Task: estimate the DFT-PBEsol result for FeTi2Ga2 (space group P4/mbm, no. 127).
Answer: mean atomic volume 14.6 Å^3/atom

Task: estimate the DFT-r2SCAN result for CaZn2GeSi (space group I-4m2, no. 119).
Answer: mean atomic volume 18.7 Å^3/atom

Task: estimate the DFT-r2SCAN result for MgCoSi (space group P4/nmm, no. 129).
Answer: mean atomic volume 14.4 Å^3/atom

Q: What does DFT-r2SCAN give for Zr3MoRu2Si3 (space group Amm2) (-1% uniaxial strain along [001])?
A: The mean atomic volume is 16.0 Å^3/atom.

Task: estimate the DFT-r2SCAN result for Sr2AuAl7 (space group P-4m2, no. 115).
Answer: mean atomic volume 21.7 Å^3/atom

Task: estimate the DFT-PBEsol result for Mg2SiTe4 (space group I-42m, no. 121).
Answer: mean atomic volume 33.6 Å^3/atom

Task: estimate the r2SCAN+rVV10 result for MgZn2Te3 (space group Cc, no. 9).
Answer: mean atomic volume 29.8 Å^3/atom

Q: What does DFT-r2SCAN give for Li7Ta11N16 (space group P2/m)?
A: The mean atomic volume is 9.8 Å^3/atom.